First-principles data

| Crystal | Symmetry | Method | Magnetisation with non-collinear order allowed [T] | net magnetic moment per magnetic atom with unconstrained spin directions [μB] |
|---|---|---|---|---|
| MgTi4V7O16 | R-3m | r²SCAN+U | 0.00 | 0.00 |